Q: What does SevenNet-0 (machine-learned potential) give for TiN (titanium nitride)?
A: The volume of the unit cell (8 atoms) is 76.93 Å³ and the volume per atom is 9.617 Å³.

Task: estimate the DFT-HSE06 result for Ni5PtAl2 (space group I4/mmm).
Answer: unit-cell volume (16 atoms) 190.0 Å³

Task: estimate the DFT-PBE result for YScN2 (space group P4/mmm).
Answer: unit cell volume 52.96 Å³, number of formula units Z 1 and volume per atom 13.24 Å³

Q: What does DFT-r2SCAN give for Cs3K2Os2O11 (space group P1)?
A: The cell volume (18 atoms) is 369.0 Å³ and the volume per atom is 20.50 Å³.

Q: What does DFT-PBEsol give for Ca3CdZn2N2As2 (space group Pm)?
A: The unit cell volume (10 atoms) is 181.3 Å³.

Task: estimate the DFT-r2SCAN result for ZnPb2Br5Cl (space group Cm).
Answer: unit cell volume 559.5 Å³, number of formula units Z 2 and volume per atom 31.08 Å³

Q: What does DFT-PBEsol give for Au2Ag2SnBi (space group I4mm)?
A: The unit cell volume (12 atoms) is 247.5 Å³ and the volume per atom is 20.63 Å³.

Q: What does DFT-PBEsol give for MgCu2HfTe4 (space group I-42m)?
A: The cell volume is 465.5 Å³ and the number of formula units Z is 2.

Q: What does optB86b-vdW give for MoRh (space group P21/m)?
A: The unit cell volume (4 atoms) is 57.91 Å³ and the volume per atom is 14.48 Å³.

Task: estimate the r²SCAN+D3(BJ) result for ordered SnSe0.5S1.5 (space group P-3m1).
Answer: volume of the unit cell 286.5 Å³ and number of atoms in the cell 12

Task: estimate the DFT-r2SCAN result for MnFe4Te4 (space group C2).
Answer: cell volume (18 atoms) 374.2 Å³ and volume per atom 20.79 Å³

Q: What does r²SCAN+D3(BJ) give for AuCuGa2Se4 (space group I-4)?
A: The volume of the conventional unit cell is 364.2 Å³ and the number of formula units Z is 2.

Task: estimate the DFT-PBE result for Ru2CoNiSi8 (space group P2/m).
Answer: cell volume 169.3 Å³ and number of atoms in the cell 12

Task: estimate the CHGNet 0.3.0 (machine-learned potential) result for InGa3N4 (space group Cm).
Answer: unit cell volume 203.1 Å³ and number of formula units Z 2

Q: What does DFT-r2SCAN give for Ru2Pd2SbAs (space group P-4m2)?
A: The unit cell volume is 103.0 Å³ and the number of atoms in the cell is 6.

Task: estimate the DFT-PBEsol result for B8PN7 (space group P3m1).
Answer: volume of the conventional unit cell (Z = 1) 105.2 Å³

Task: estimate the DFT-PBE result for TaCrMoC3 (space group P3m1).
Answer: volume of the unit cell (Z = 1) 60.99 Å³

Q: What does DFT-r2SCAN give for Y2Rh (space group I4/mmm)?
A: The conventional cell volume is 152.1 Å³, the number of atoms in the cell is 6 and the volume per atom is 25.35 Å³.

Q: What does DFT-r2SCAN give for BaMgAu2Zn2 (space group P-3m1)?
A: The volume of the unit cell is 135.2 Å³ and the number of formula units Z is 1.

Q: What does r²SCAN+D3(BJ) give for Cs2KAlCl6 (space group Fm-3m)?
A: The unit cell volume (Z = 4) is 1179 Å³.

Q: What does MACE-MPA-0+D3(BJ) (machine-learned potential) give for SbInSeTe2 (space group R3m)?
A: The conventional cell volume (hexagonal axes, Z = 3) is 435.4 Å³.

Q: What does DFT-r2SCAN give for CdInCrS4 (space group Imma)?
A: The volume of the conventional unit cell is 596.7 Å³ and the number of formula units Z is 4.

Q: What does DFT-r2SCAN give for Lu5RhAu9 (space group I4mm)?
A: The volume of the unit cell is 585.9 Å³ and the number of atoms in the cell is 30.

Task: estimate the r²SCAN+U result for MgFe3Cr8O16 (space group P-4m2).
Answer: cell volume 294.6 Å³ and number of formula units Z 1